Simulation summary

formula, space group, method, remark, net magnetic moment [μB/formula unit]
La2AlRhO6, R-3, DFT-r2SCAN, -, 0.00
tetragonal Ge₂Ir₂U, I4/mmm, optB86b-vdW, not the ground state, 2.11
orthorhombic Cr₃HfN₄, Cmmm, DFT-PBEsol, another spin order may be lower, 7.67
rhombohedral Bi₂S₄Si, R3̄m, HSE06+D3, -, 0.00